Computed values

HfCu4Al8 in I4/mmm, (100) surface
functional: r²SCAN
remark: on the HfAl4 side of (100), nearest to Al and Hf
dissociative adsorption barrier of gas-phase N<sub>2</sub> (r2SCAN): 0.57 eV